First-principles data

| crystal | symmetry | functional | result |
|---|---|---|---|
| RbCs₃OI₂ | No. 71 | DFT-HSE06 | unit cell volume (14 atoms) 648.8 Å³ |
| AlGaCu₂O₄ | No. 164 | revPBE | unit cell volume (8 atoms) 89.44 Å³ |
| ZrCrAs | Pnma | HISS | unit cell volume 206.1 Å³; number of atoms in the cell 12 |
| AcBr₃ (actinium(III) bromide) | No. 176 | DFT-PBEsol | unit cell volume 260.9 Å³; number of atoms in the cell 8 |
| LiCaRu2P2 | P4mm | DFT-r2SCAN | unit cell volume 101.8 Å³; number of formula units Z 1 |
| ZnMg₂CdO₄ | No. 6 | PBEsol+D3 | unit cell volume 101.9 Å³; number of atoms in the cell 8; volume per atom 12.74 Å³ |
| Ta₂Al₂Pb₃BaO₁₂ | No. 107 | r²SCAN+rVV10 | unit cell volume 491.1 Å³; number of formula units Z 2; volume per atom 12.28 Å³ |
| TiGe₂O₆ | No. 5 | MACE-MPA-0+D3(BJ) (machine-learned potential) | unit cell volume 275.3 Å³; number of formula units Z 2; volume per atom 15.30 Å³ |
| Sn₄S₅Te₂Se | No. 8 | SevenNet-l3i5 (machine-learned potential) | unit cell volume 664.9 Å³; number of atoms in the cell 24 |
| Sn3GeO4 | P1 | rVV10 | unit cell volume (8 atoms) 154.1 Å³; volume per atom 19.26 Å³ |
| Au₄GeBi₂S | No. 139 | HISS | unit cell volume 341.9 Å³; number of atoms in the cell 16; volume per atom 21.37 Å³ |
| K2TaNbO6 | R3m | DFT-PBE | unit cell volume (hexagonal axes) 397.1 Å³; number of formula units Z 3 |
| Fe₄YSi₂ | No. 58 | DFT-PBE | unit cell volume 191.1 Å³; number of formula units Z 2 |
| MgInAlTe4 | I-4 | DFT-HSE06 | unit cell volume (14 atoms) 486.6 Å³ |
| FeScC₂ | No. 129 | DFT-r2SCAN | unit cell volume (8 atoms) 82.80 Å³ |
| VTiLaO₆ | No. 33 | DFT-r2SCAN | unit cell volume (36 atoms) 435.6 Å³ |
| Fe₂TiSnH₂ | No. 38 | DFT-PBE | unit cell volume 131.1 Å³; number of atoms in the cell 12; volume per atom 10.93 Å³ |
| Nb2MoAl9 | Fmmm | BEEF-vdW | unit cell volume 752.8 Å³; number of formula units Z 4 |
| SnAg₂TeS₂ | No. 44 | DFT-r2SCAN | unit cell volume 327.1 Å³; number of formula units Z 2 |
| Co₆GeSi | No. 187 | DFT-r2SCAN | unit cell volume (8 atoms) 87.36 Å³ |
| Ti₅Ge | No. 65 | DFT (LDA) | unit cell volume (12 atoms) 185.2 Å³ |
| AlNa₃P₂ | No. 72 | DFT (LDA) | unit cell volume 510.6 Å³; number of formula units Z 4; volume per atom 21.28 Å³ |
| LiIO₂F₂ | No. 63 | r²SCAN+rVV10 | unit cell volume (24 atoms) 309.4 Å³; volume per atom 12.89 Å³ |
| Mo₂SeTe₃ | No. 156 | rVV10 | unit cell volume (12 atoms) 302.2 Å³; volume per atom 25.18 Å³ |
| La₈Ge₃SbTe₄ | No. 166 | r²SCAN+rVV10 | unit cell volume (hexagonal axes) 1584 Å³; number of formula units Z 3 |
| AgCu₂ | No. 12 | DFT-PBEsol | unit cell volume 158.8 Å³; number of atoms in the cell 12 |
| BaCdTe2 | Pnma | DFT-r2SCAN | unit cell volume 605.4 Å³; number of formula units Z 4 |
| TaNb4Ru5 | P4/m | DFT-r2SCAN | unit cell volume (10 atoms) 158.4 Å³; volume per atom 15.84 Å³ |
| SnAlTi₂ | No. 119 | PET-OMat-S (machine-learned potential) | unit cell volume 143.0 Å³; number of formula units Z 2 |
| Ta₃Si | No. 139 | DFT-PBEsol | unit cell volume (8 atoms) 132.5 Å³ |
| SbCl3F2 | I-4 | r²SCAN+D4 | unit cell volume (48 atoms) 1174 Å³ |
| CdSiSbAs | No. 24 | DFT-r2SCAN | unit cell volume (Z = 4) 433.6 Å³ |